Task: estimate the r2SCAN+U+rVV10 result for Cs2CrBr2Cl4 (Fmmm).
Answer: energy above hull 101 meV/atom, states at Fermi level 0.65 per eV per atom, unenhanced Sommerfeld coefficient 13.86 mJ/(mol K²) and density 3.89 g/cm³

Task: estimate the PBEsol+DMFT result for Ti6C2N (001) (P42/mnm) (9.2 Å film).
Answer: electronic heat capacity coefficient γ 30.294 mJ/(mol K²)

Q: What does r²SCAN give for MoAs2 (Cmc21)?
A: The lowest optical phonon at the zone centre (negative if imaginary) is 139.4 cm⁻¹, the mean linear thermal expansion coefficient at 300 K is 7.249 10⁻⁶/K, the mean Grüneisen parameter at 300 K is 1.468, the heat capacity at constant pressure at 300 K is 70.05 J/(mol K) and the entropy at 298.15 K is 85.41 J/(mol K).

Q: What does r²SCAN give for CrZn5 intermetallic (P-62m)?
A: The energy above hull is 62 meV/atom, the cohesive energy is 1.80 eV/atom, the states at Fermi level is 0.28 per eV per atom, the unenhanced Sommerfeld coefficient is 4.02 mJ/(mol K²) and the density is 7.31 g/cm³.